[PET-OMAD-S (machine-learned potential)] orthorhombic MgHgO2 [Pmmn]: unit-cell volume = 96.65 Å³, number of formula units Z = 2
[PET-OMat-S (machine-learned potential)] Zr2TaC3 [P-3m1]: unit cell volume (6 atoms) = 74.16 Å³, volume per atom = 12.36 Å³
[DFT-r2SCAN] tetragonal Hf2Al [I4/mcm]: conventional cell volume (12 atoms) = 243.0 Å³
[MACE-MPA-0 (machine-learned potential)] cubic Ti4Nb4W4CoCu3 [P-43m]: cell volume V = 249.3 Å³, number of atoms in the cell = 16
[DFT-r2SCAN] hexagonal Mg3Pd [P63/mmc]: unit cell volume = 155.2 Å³, number of atoms in the cell = 8
[r2SCAN+rVV10] orthorhombic Rb2MgSiSe4 [Fddd]: unit cell volume = 2034 Å³, number of atoms in the cell = 64, volume per atom = 31.78 Å³
[DFT-PBEsol] Mg2AgAuSb2 [P-4m2]: unit cell volume = 134.9 Å³, number of formula units Z = 1
[r2SCAN+rVV10] ScTi3N5 [Cm]: volume of the conventional unit cell = 194.8 Å³, number of atoms in the cell = 18, volume per atom = 10.82 Å³